First-principles data

Yb3Ag2 (P4/mbm) | r2SCAN | field gradient Vzz (Ag) -3.50 ×10²¹ V/m² | field gradient's asymmetry (Ag) 0.64
rhombohedral Tl3Bi3TiSe8 (R-3m) | r2SCAN+rVV10 | field gradient Vzz (Ti) 0.175 ×10²¹ V/m² | field gradient's asymmetry (Ti) 0.00 | quadrupole coupling size (Ti) 1.04 MHz | highest NQR line (Ti) 0.224 MHz
orthorhombic YRhO3 (Pnma) | r2SCAN | field gradient Vzz (Y) -8.59 ×10²¹ V/m² | field gradient's asymmetry (Y) 0.48 | field gradient Vzz (Rh) -3.19 ×10²¹ V/m² | field gradient's asymmetry (Rh) 0.91
Na2Cu2ZrS4 (C2/m) | r2SCAN | field gradient Vzz (Na) -0.42 ×10²¹ V/m² | field gradient's asymmetry (Na) 1 | quadrupole coupling size (Na) 1.05 MHz | highest NQR line (Na) 0.607 MHz | field gradient Vzz (Cu) 1.81 ×10²¹ V/m² | field gradient's asymmetry (Cu) 0.33
monoclinic Ra4RhI4 (C2/m) | r2SCAN+rVV10 | field gradient Vzz (Rh) 8.73 ×10²¹ V/m² | field gradient's asymmetry (Rh) 0.41
rhombohedral MgHfZr2 (R-3m) | r2SCAN | field gradient Vzz (Mg) -1.69 ×10²¹ V/m² | field gradient's asymmetry (Mg) 0.00 | quadrupole coupling size (Mg) 8.12 MHz | highest NQR line (Mg) 2.44 MHz | field gradient Vzz (Hf) 13.6 ×10²¹ V/m² | field gradient's asymmetry (Hf) 0.00
Sc5Mg2RhPt2 (P4/mbm) | r2SCAN | field gradient Vzz (Mg) -0.56 ×10²¹ V/m² | field gradient's asymmetry (Mg) 0.22 | quadrupole coupling size (Mg) 2.71 MHz | highest NQR line (Mg) 0.806 MHz | field gradient Vzz (Rh) -2.31 ×10²¹ V/m² | field gradient's asymmetry (Rh) 0.00
Gd2MgRhO6 (P21/c) | r2SCAN | field gradient Vzz (Gd) -13.0 ×10²¹ V/m² | field gradient's asymmetry (Gd) 0.24 | quadrupole coupling size (Gd) 401 MHz | highest NQR line (Gd) 202 MHz | field gradient Vzz (Mg) 0.59 ×10²¹ V/m² | field gradient's asymmetry (Mg) 0.28
monoclinic ZnP3O9 (Cc) | r2SCAN | field gradient Vzz (Zn) 1.52 ×10²¹ V/m² | field gradient's asymmetry (Zn) 0.94 | quadrupole coupling size (Zn) 4.47 MHz | highest NQR line (Zn) 1.19 MHz
Y3Mg2Pd3 (P63/mcm) | r2SCAN | field gradient Vzz (Y) 2.86 ×10²¹ V/m² | field gradient's asymmetry (Y) 0.78 | field gradient Vzz (Mg) 0.03 ×10²¹ V/m² | field gradient Vzz (Pd) 9.46 ×10²¹ V/m² | field gradient's asymmetry (Pd) 0.28 | quadrupole coupling size (Pd) 151 MHz
cubic Pr3Ni6Ga2 (Im-3m) | r2SCAN | field gradient Vzz (Ni) -2.29 ×10²¹ V/m² | field gradient's asymmetry (Ni) 0.07 | quadrupole coupling size (Ni) 8.96 MHz | highest NQR line (Ni) 4.49 MHz | field gradient Vzz (Ga) 3.29 ×10²¹ V/m² | field gradient's asymmetry (Ga) 0.00
Nb2CoZn3 (P63/mmc) | r2SCAN | field gradient Vzz (Nb) 2.40 ×10²¹ V/m² | field gradient's asymmetry (Nb) 0.00 | quadrupole coupling size (Nb) 18.6 MHz | highest NQR line (Nb) 3.10 MHz | field gradient Vzz (Co) 3.06 ×10²¹ V/m² | field gradient's asymmetry (Co) 0.00
CaTcCl6 (C2/m) | r2SCAN+rVV10 | field gradient Vzz (Ca) -2.72 ×10²¹ V/m² | field gradient's asymmetry (Ca) 0.05 | quadrupole coupling size (Ca) 2.69 MHz | highest NQR line (Ca) 0.575 MHz | field gradient Vzz (Tc) -1.38 ×10²¹ V/m² | field gradient's asymmetry (Tc) 0.05
tetragonal Al2GeTe4 (I-4) | r2SCAN+rVV10 | field gradient Vzz (Ge) 1.50 ×10²¹ V/m² | field gradient's asymmetry (Ge) 0.00 | quadrupole coupling size (Ge) 7.09 MHz | highest NQR line (Ge) 1.18 MHz | field gradient Vzz (Te) -21.2 ×10²¹ V/m² | field gradient's asymmetry (Te) 0.38
rhombohedral TlAsTe2 (R3m) | r2SCAN+rVV10 | field gradient Vzz (Tl) -9.33 ×10²¹ V/m² | field gradient's asymmetry (Tl) 0.00 | field gradient Vzz (As) -0.47 ×10²¹ V/m² | field gradient's asymmetry (As) 0.00 | quadrupole coupling size (As) 3.53 MHz | highest NQR line (As) 1.77 MHz
monoclinic ScAu5 (C2/m) | r2SCAN | field gradient Vzz (Sc) -1.20 ×10²¹ V/m² | field gradient's asymmetry (Sc) 0.95 | quadrupole coupling size (Sc) 6.41 MHz | highest NQR line (Sc) 1.24 MHz